## C11b CuZr2
MACE-MPA-0 (machine-learned potential) results
conventional cell volume (6 atoms): 117.4 Å³

## Pd6Pt2Zn3Cd (I4mm)
HSEsol results
conventional cell volume: 345.6 Å³
number of formula units Z: 2

## SrMg2Cu4 (I4/mcm)
DFT (r2SCAN) results
conventional cell volume (28 atoms): 516.3 Å³

## F3 O1 Ru1 (P42/mnm, no. 136)
DFT (r2SCAN) results
conventional cell volume: 262.2 Å³
number of formula units Z: 4
volume per atom: 13.11 Å³

## galena (PbS)
DFT (PBEsol) results
conventional cell volume: 206.2 Å³
number of atoms in the cell: 8

## B1 Ru1 (Immm, no. 71)
DFT (PBEsol) results
conventional cell volume: 80.90 Å³
number of atoms in the cell: 8

## Ag1 C1 F3 O3 S1 (R-3, no. 148)
HSE06+D3(BJ) results
conventional cell volume (hexagonal axes, Z = 6): 801.2 Å³
volume per atom: 14.84 Å³

## M'-LuTaO4
MACE-MPA-0 (machine-learned potential) results
conventional cell volume: 151.5 Å³
number of formula units Z: 2